Calculated properties

* perovskite SrHfS3: r2SCAN+SOC Seebeck coefficient at zero doping and T = 900 K -586 μV/K
* Hg4TeSeS2 (space group I-42m): r2SCAN+rVV10 atomic volume 28.6 Å3/atom
* Tl4CdBr6 (space group P4/mnc): r2SCAN+rVV10 main component V_zz of the EFG tensor at Tl -3.81 ×10²¹ V/m², η_Q(Tl) 0.91, main component V_zz of the EFG tensor at Cd -7.79 ×10²¹ V/m², η_Q(Cd) 0.00
* magnesium gallium germanide Mg2GaGe (space group Amm2): r2SCAN meta-GGA Ga 4s PDOS per atom integrated over occupied states 1.4, occupied Ga 4s band center relative to the Fermi level -6.70 eV, Ga 4p PDOS per atom integrated over occupied states 3.0, occupied Ga 4p band center relative to the Fermi level -3.27 eV, Ge 4s PDOS per atom integrated over occupied states 1.5, occupied Ge 4s band center relative to the Fermi level -8.87 eV
* ZnAl2S4 (space group Fd-3m), neutral S vacancy, S-rich: r2SCAN meta-GGA formation energy E_f 4.02 eV
* intermetallic Ti2MnRu (space group P4/mmm): r2SCAN meta-GGA atomic volume 14.0 Å3/atom
* ReCl2F6 (space group Pc): r2SCAN+rVV10 main component V_zz of the EFG tensor at Re -31.0 ×10²¹ V/m², η_Q(Re) 0.47, Re quadrupolar coupling magnitude 1452 MHz, maximum rhenium nuclear quadrupole resonance (NQR) frequency 419 MHz
* NaScGe2O6 (space group C2/c), evaluated at temperature T = 300 K: r2SCAN meta-GGA lattice thermal conductivity along the a axis 2.4 W/(m K), b-axis lattice thermal conductivity 2.6 W/(m K), lattice thermal conductivity κ_l in the c direction 3.9 W/(m K)
* intermetallic Zr4Rh3Au (space group Imm2): r2SCAN meta-GGA density of states at the Fermi level 0.81 per eV per atom
* Be2Ge2As3P (space group C2), (110) slab, terminated by a half-occupied layer of As, with Be beneath, from the bulk band edges: HSE06 hybrid DFT valence band maximum below the vacuum level 5.01 eV
* wurtzite ZnO (space group P63mc), on the r2SCAN structure: DFT (PBEsol) (remark: on the structure from r²SCAN) high-frequency relative permittivity 5.32 [expt.: electronic permittivity 3.7 (wurtzite, 298 K)]
* CaSc5Ag6 (space group Immm): r2SCAN meta-GGA avg. Bader charge (Ca) 1.32 e, avg. Bader charge (Sc) 1.53 e, avg. Bader charge (Ag) -1.50 e